DFT results

r2SCAN meta-GGA gives Sc$_2$Pt$_3$Si$_2$ (Pbam, No. 55) a ρλ figure of merit of 51.8 10⁻¹⁶ Ω m², a best-axis ρλ product of 33.4 10⁻¹⁶ Ω m², a resistivity × electron MFP, worst axis of 118.8 10⁻¹⁶ Ω m² and a charge-current spin polarization P$_j$ (majority spin positive) of 0.00 %.